We ran hybrid DFT (HSE06) on antiperovskite Lu3AlC and found that its volume of the unit cell (Z = 1) is 107.1 Å³. When PbFe2SnO6 [P4/mmm, #123] is calculated with DFT-PBE, the unit cell volume is 115.1 Å³ and the number of atoms in the cell is 10. When K4Na2O [I4/mmm, #139] is calculated with rev-vdW-DF2, the cell volume V is 599.8 Å³ and the number of atoms in the cell is 14. When Fe7Co3 [P3m1, #156] is calculated with MACE-MPA-0 (machine-learned potential), the volume of the conventional unit cell (Z = 1) is 118.5 Å³. We ran DFT-PBEsol on CsLiPbSe2 [C2/m, #12] and found that its unit cell volume is 674.7 Å³ and its number of formula units Z is 4. When ScNbO4 [C2/m, #12] is calculated with SevenNet-l3i5 (machine-learned potential), the cell volume is 340.7 Å³, the number of formula units Z is 4 and the volume per atom is 14.19 Å³. When SiSSe [Pc] is calculated with PET-OMAD-S+D3(BJ) (machine-learned potential), the conventional cell volume is 262.8 Å³, the number of formula units Z is 4 and the volume per atom is 21.90 Å³. When BaS6 [C2/c, #15] is calculated with DFT-PBEsol, the unit cell volume is 715.7 Å³ and the number of atoms in the cell is 28.